{"compound": "AgCd₂(PO₄)₂", "space_group": "#2", "method": "DFT-r2SCAN", "unit cell volume (13 atoms) [Å³]": 173.7}
{"compound": "Cs2CdPbH6", "space_group": "Fm-3m", "method": "PBEsol+D3", "unit cell volume [Å³]": 657.0, "number of formula units Z": 4}
{"compound": "GeBiSbTe₄", "space_group": "#11", "method": "rev-vdW-DF2", "unit cell volume (Z = 2) [Å³]": 445.2}
{"compound": "In₂Se₂S", "space_group": "#8", "method": "MACE-MPA-0+D3(BJ) (machine-learned potential)", "unit cell volume (20 atoms) [Å³]": 517.9, "volume per atom [Å³]": 25.89}
{"compound": "TiTaCN", "space_group": "#123", "method": "DFT-PBEsol", "unit cell volume [Å³]": 40.75, "number of formula units Z": 1}
{"compound": "perovskite potassium cobalt trifluoride", "space_group": "#221", "method": "DFT-r2SCAN", "unit cell volume [Å³]": 66.50, "number of formula units Z": 1}
{"compound": "Al2AsP", "space_group": "R-3m", "method": "DFT-r2SCAN", "unit cell volume (hexagonal axes) [Å³]": 205.4, "number of formula units Z": 3}
{"compound": "Cd₂I₃Cl₃", "space_group": "#5", "method": "N12", "unit cell volume [Å³]": 825.7, "number of formula units Z": 2, "volume per atom [Å³]": 51.61}